First-principles data

r²SCAN predicts that BaYAgTe3 (Cmcm, No. 63) has a cell volume of 787.3 Å³, a number of formula units Z of 4 and a volume per atom of 32.80 Å³.

r²SCAN gives Ta2MoN3 (R32, No. 155) a unit-cell volume (hexagonal axes) of 189.8 Å³ and a number of formula units Z of 3.

r²SCAN predicts that Sr4Y4Mn2Fe2GaZr3O24 (Cc, No. 9) has a unit cell volume of 1950 Å³ and a number of atoms in the cell of 160.

GFN1-xTB (tight binding) gives In4GaAlP6 (P3m1, No. 156) a unit cell volume (12 atoms) of 296.9 Å³.